Sr6YMn(BO3)6 (space group P-1) / r2SCAN+U / hydrostatic pressure coefficient of the energy gap: 2.0 meV/GPa / calculated volumetric deformation potential of the energy gap: -0.17 eV / calculated hydrostatic deformation potential of the lowest direct gap (dE/d ln V): -0.25 eV / relative change in magnetic moment per unit volumetric strain, (dM/M)/(dV/V): 0.16 / bulk modulus: 85.0 GPa
Ti3Fe5P4 (space group Pm) / r2SCAN meta-GGA / K0: 171 GPa
ScGa2 (space group Cmmm) / r2SCAN meta-GGA (remark: metallic, and in good metals electrons carry most of the heat) / electronic contribution to the thermal conductivity at room temperature (Wiedemann–Franz law): 34 W m-1 K-1 / Pugh's ductility index (B/G): 1.36 / compressional wave velocity: 5.29 km s⁻¹ / speed of sound (transverse waves): 3.22 km s⁻¹ / average sound velocity: 3.56 km s⁻¹ / Debye temperature TD: 407 K / κph,min: 0.96 W m-1 K-1
Mn5CrO8 (space group C2/m), T = 300 K / r2SCAN+U / median free path of the heat carriers: 64 nm / κ-weighted median phonon speed: 3.4 km s⁻¹ / median relaxation time of heat-carrying phonons: 16 ps
RbBrF6 (space group R-3m), (11-20) surface, film 11.7 angstroms in thickness / GGA-PBEsol / surface electron affinity (EA): 4.7 eV
Pt4GeSi (space group P4/mmm) / r2SCAN meta-GGA / a-axis length: 3.959 Å / lattice constant c: 6.146 Å / mass density: 15.18 g/cm^3 / mean nearest-neighbor separation: 2.480 Å
cubic ZrPt3, -0.75% (001) biaxial strain / GGA-PBEsol / electronic density of states near the Fermi level (within about 0.2 eV): 0.146 states/eV per atom / E(ε) − E(0): 2.170 meV per atom / average in-plane stress (tensile positive): -2.960 GPa / average Fermi velocity: 3.900 10⁵ m/s
GeSi5C5Sn (space group P3m1), -0.8% (0001) biaxial strain / PET-MAD-S 1.6 (machine-learned potential) / minimum optical phonon frequency ω_min at the Γ point (imaginary modes negative): 79.50 cm⁻¹
BeCdPb2P4 (space group I-4) / PBE0 / calculated E_gap: 1.1 eV
CaPmReN4 (space group P21/m) / r2SCAN meta-GGA / me*[010]: 0.95 m₀ / electron effective mass at 6° from the normal to the ab plane: 1.4 m₀ / electron effective mass me* at 6° from a: 2.9 m₀
CaRu2B6 (space group Immm) / r2SCAN meta-GGA / interband imaginary permittivity ε″ at 3 eV: 9.7 / interband imaginary permittivity ε″ at 5 eV: 10
Na3Tl3VBr8 (space group R-3m) / r2SCAN+U+rVV10 / magnetic moment on the vanadium atom: 2.62 Bohr magnetons
ordered Ba0.5Ca0.5Cu (space group Amm2) / r2SCAN meta-GGA / mean net atomic charge of Ba from Bader analysis: 1.04 e / mean net atomic charge of Ca from Bader analysis: 1.24 e / mean net atomic charge of Cu from Bader analysis: -1.14 e
Rh2ZnB2 (space group I4/mmm) / MACE-MPA-0 (machine-learned potential) (remark: doubtful: it relaxed to a cell whose proportions differ from the given one's by over 8%) / minimum optical phonon frequency ω_min at the Γ point (imaginary modes negative): 117.6 cm⁻¹
Ca2TmSbO6 (space group P21/c) / HSE06 hybrid DFT / atomic volume: 13 A^3/atom
PdGeS (space group Pca21) / r2SCAN meta-GGA / energy above the hull (EAH): 0.0 meV per atom / atomisation energy per atom: 4.14 eV per atom / mass density: 6.77 g/cm^3
ScLiS2 (space group P3m1) / PET-MAD-S 1.6 (machine-learned potential) / minimum optical phonon frequency ω_min at the Γ point (imaginary modes negative): 170.5 cm⁻¹
ordered Hg0.5Zn0.5Se (space group Pmn21), free holes / HSE06 with spin–orbit coupling / peak thermoelectric power factor per relaxation time at room temperature: 4.0 ×10¹⁰ W/(m K² s) / peak thermoelectric power factor per relaxation time at 600 K: 11 ×10¹⁰ W/(m K² s) / peak thermoelectric power factor per relaxation time at 900 K: 22 ×10¹⁰ W/(m K² s)
La2H2I3Cl (space group P3m1) / HSE06 hybrid DFT / calculated E_gap: 4.2 eV
ScNbMn4 (space group R3m) / r2SCAN with spin–orbit coupling / Nb orbital moment for magnetization along the c axis: -0.019 Bohr magnetons / orbital moment μL of Nb for spins parallel to the a axis: -0.020 Bohr magnetons
ordered In0.2Al0.8Sb (space group Imm2), free holes / r2SCAN with spin–orbit coupling / thermoelectric power at 900 K and a carrier density of 1e+18 cm⁻³: 578 μV/K / thermoelectric power at 900 K and a carrier density of 1e+19 cm⁻³: 389 μV/K / thermoelectric power at 900 K and a carrier density of 1e+20 cm⁻³: 204 μV/K / thermoelectric power at 900 K and a carrier density of 1e+21 cm⁻³: 75 μV/K
Sc3MgCu4 (space group R-3m) / r2SCAN meta-GGA / DOS at the Fermi level: 0.53 per eV per atom
amorphous Si18.5Li11.9La7B3.7O58.9 / r2SCAN meta-GGA (remark: a learned potential made the glass) / zero-frequency dielectric constant: 8.198
Bi3Se4Br (space group C2/m) / r2SCAN shifted to the HSE06 gap with spin–orbit coupling / calculated absorption onset relative to the band gap: 0.18 eV / direct-transition absorption onset at α = 10 × 10⁴ cm⁻¹: 1.76 eV / optical absorption coefficient for vertical transitions at a wavelength of 589 nm: 26 per μm / ideal solar cell efficiency for a 0.5 μm thick absorber with direct absorption only: 27.6 %
CuNi5Te8 (space group I-4m2), neutral N interstitial, 28-site supercell / HSE06 hybrid DFT / electronic density of states near the Fermi level (within about 0.4 eV): 0.419 states/eV per atom
SrCr2C2 (space group I4/mmm) / PET-OMat-S (machine-learned potential) (remark: without LO-TO splitting) / maximum zone-center phonon frequency (no LO-TO splitting): 588 cm⁻¹
FePt4ZnGa2 (space group P4/mmm) / r2SCAN meta-GGA / N(EF) with SOC: 0.28 per eV per atom
LiTe (space group P-1) / HSE06 hybrid DFT / calculated E_gap: 0.7 eV
CdZn5S4Te2 (space group Cm) / GGA-PBEsol / Debye characteristic temperature from elastic data: 268.8 K
C49 HfSi2 (space group Cmcm), at 4 GPa / HSE06 hybrid DFT / minimum optical phonon frequency ω_min at the Γ point (imaginary modes negative): 118.5 cm⁻¹
amorphous Ge36Sb5Te40.7Se18.3 / a learned potential / ρ: 5.152 g/cm^3 / atomic number density: 31.460 atoms/nm³ / average coordination: 2.879
Au4Pb (space group I4/mmm) / GGA-PBEsol / E_form: 0.3 eV per atom